[r²SCAN] CsNb3Sn5 in P6/mmm: total magnetic moment per formula unit = 0.00 μB
[r²SCAN] Cd3InO4 in I-42m: magnetic moment per formula unit = 0.00 μB
[r²SCAN+rVV10] Sr2CuFeO4 in P4/mmm: net magnetic moment per f.u. = 0.00 Bohr magnetons
[r²SCAN] NiIn4 in Cmmm: net moment = 0.00 μB/formula unit